DFT results

r2SCAN predicts that Li₂PbSnS₂Se₂ (P2) has an average volume per atom of 24.1 A^3/atom.
r²SCAN+U gives NiFeGaO₄ (Imma) (absolute temperature 600 K) a lattice thermal conductivity κ_L of 12 W m-1 K-1, a phonon thermal conductivity of the isotopically pure crystal of 12 W m-1 K-1, a lattice thermal conductivity including grain-boundary scattering (100 nm grains) of 7.0 W m-1 K-1, a lattice heat diffusivity of 3.2 mm²/s, a constant-volume volumetric heat capacity ρc_v of 3.74 MJ/(m³ K) and an anharmonic phonon line width in % of frequency (heat-capacity-weighted average) of 2.7.
HSE06 gives YAg(CO₃)₂ (C2/c) an ε_∞ of 2.96, a refractive index n of 1.72, a linear birefringence of 0.131, a reflectivity below the band gap of 0.070 and an electronic polarisability of 11.6 Å³ per formula unit.
PBEsol gives Ca2PdZnP2 (P-6m2) a lowest zone-center optical phonon frequency (negative if imaginary) of 53.83 cm⁻¹.
HSE06 predicts that SrMn₃(AsO₄)₃ (Imma) has a maximum absolute local magnetic moment on Mn (atomic-sphere integration) of 4.24 Bohr magnetons.
r²SCAN+rVV10 gives BaSn₆Te₈ (P-3) an average volume per atom of 33.8 A^3/atom.
r2SCAN gives YPd2In (Fm-3m) an unscreened Drude plasma energy of 5.91 eV, a ħω of the lowest plasmon of 12.04 eV, a plasmonic quality factor −ε_1/ε_2 at 633 nm of 1.5, a solar absorptance of an opaque sample of 33 %, a daylight transmittance of a 10 nm film of 62 % and an avg. Im ε_inter for λ from 800 to 2500 nm of 32.
r2SCAN gives MnNi₄Pt₅ (Pmmm) an electronic density of states N(E_F) with SO coupling of 0.92 per eV per atom and an E_coh with spin-orbit coupling of 4.95 eV per atom.
r²SCAN+rVV10 shifted to the HSE06 gap predicts that K₂PbCeS₄ (P2/m) has a RI (long-wavelength limit) of 2.43, an ε_∞ of 5.93, a RI at 589 nm of 2.88, a static electronic birefringence of 0.362, a birefringence at a wavelength of 589 nm of 0.949 and a direct absorption onset at α = 1 μm⁻¹ of 1.76 eV.
r2SCAN predicts that TlCu₂MnS₄ (I-42m) has a DOS(E_F) of 0.37 per eV per atom.
r2SCAN predicts that Chevrel-phase AgMo₆Se₈ has an average volume per atom of 21.0 A^3/atom.
PET-OMat-S (machine-learned potential) gives Cu₂GeSe₂Te (Imm2) a G_H of 23.43 GPa, a Hill-averaged Young's modulus of 61.69 GPa, a Poisson's ratio (Voigt–Reuss–Hill average) of 0.317, a polycrystalline longitudinal sound velocity of 3.941 km/s, a speed of sound (shear waves, polycrystal) of 2.041 km/s and a θ_D from elastic constants of 236.2 K.
r2SCAN gives Ta₅Cu₄Ge₄ (I4/m) a shear modulus of 92.7 GPa, a Young's modulus of elasticity of 240 GPa, a Poisson's ratio (μ) of 0.30, a volumetric mass density of 12.5 g/cm^3, a bulk modulus −V(∂P/∂V) of 195 GPa and a universal anisotropy factor A_U of 0.25.
r2SCAN predicts that BaCr6S8 (R-3) has a theoretical VBM–CBM gap of 0.05 eV.
SOGGA gives GeSiC (Ima2) (under an applied pressure of 3 GPa) a theoretical VBM–CBM gap of 0.00 eV.
LDA predicts that IrRhAl₂ (Fm-3m) has a N(E) within ~0.2 eV of E_F of 0.324 states/eV per atom and a ⟨v_F⟩ of 4.517 10⁵ m/s.
r²SCAN+U predicts that CoRh₂O₄ (Fd-3m) (absolute temperature 300 K) has a phonon frequency at which cumulative κ_lat reaches 50% of the total of 90 cm⁻¹ and a phonon frequency at which cumulative κ_lat reaches 90% of the total of 195 cm⁻¹.
r²SCAN+U predicts that HgFeNpO₆ (P4₂nm) has a basal-plane hole effective mass of 5.6 m_0 and an effective hole mass along the crystallographic c axis of 1.5 m_0.
r2SCAN predicts that YCuIn4 (Cmcm) has a lightness in the CIE L*a*b* color space of 86, a CIELAB a* of 0.00, a colour coordinate b* of 0.00 and a CIELAB chroma of 0.00.
MACE-MPA-0+D3(BJ) (machine-learned potential) gives SiSe₂ (P-3m1) (-2% [11-20] uniaxial strain) a strain energy E_s of 3.515 meV per atom and a uniaxial tensile stress (negative in compression) of -2.748 GPa.
r²SCAN+rVV10 gives KCeAgTe₄ (Pmmn) a formation enthalpy of -1.01 eV per atom.
r²SCAN+rVV10 predicts that In₂HfBr₅Cl (I4mm) has an electron density-of-states effective mass of 1.8 m_0, a CB effective density of states at 300 K of 5.9e+19 cm⁻³, an energy separation to the next conduction band of 0.07 eV, a m_h of 0.92 m_0, a m_dh* of 1.1 m_0 and a N_V (300 K) of 2.9e+19 cm⁻³.
r2SCAN gives Sc₃AgGa₁₂ (P4/mmm) an unscreened Drude plasma energy of 5.40 eV, a lowest unscreened intraband plasma energy over electric-field directions of 4.32 eV, a ħω of the lowest plasmon of 14.35 eV, a plasmonic quality factor −ε_1/ε_2 at 633 nm of 0.56, a solar absorptance of an opaque sample of 26 % and a daylight transmittance of a 10 nm film of 11 %.
r²SCAN+rVV10 with HSE06 band edges gives antimonene/ZnPS₃ bilayer (remark: this method failed a lab check: barrier for holes) a valence band step from antimonene to ZnPS₃ of -1.935 eV.